First-principles data

- LiSr2NH2 (001) (Pnma, orthorhombic), terminated by H (out of LiH) over Li (out of LiH) and Sr, from the bulk band edges: DFT-r2SCAN surface electron affinity χ 2.21 eV